crystal, space group, theory, remark, result, measured
YZr4N4, I4/m, the RPA on formation and cohesion (on r2SCAN's orbitals), from hcp Zr, random-phase-approximation (RPA) formation energy -1.65 eV/atom, -
HfZr2Se6, No. 164, the RPA on formation and cohesion (on r2SCAN's orbitals), from hcp Zr, random-phase-approximation (RPA) formation energy -1.49 eV/atom, -
α-Sn, -, the RPA on formation and cohesion (on r2SCAN's orbitals), from white Sn, random-phase-approximation (RPA) formation energy -0.065 eV/atom, "formation enthalpy -0.0217 eV/atom (gray, 298 K)"
B2 LaMg, -, the RPA on formation and cohesion (on r2SCAN's orbitals), -, random-phase-approximation (RPA) formation energy -0.145 eV/atom, "formation enthalpy -24.3 kJ/mol (β-brass type, 292 K)"
Y3Rh2Sb3, Cmcm, the RPA on formation and cohesion (on r2SCAN's orbitals), -, random-phase-approximation (RPA) formation energy -1.09 eV/atom; atomisation energy per atom within the random phase approximation (RPA) 5.13 eV/atom, -